Pr1 Sc1 Te4 Tl2 (space group P2/m, no. 10) by r2SCAN+rVV10 shifted to the HSE06 gap => n∞ 3.15, ε_inf 9.91, refractive index n (λ = 589 nm) 3.95, birefringence Δn at long wavelengths 0.071, birefringence value (Δn) at λ = 589 nm 0.147, direct absorption onset at α = 1 μm⁻¹ 1.76 eV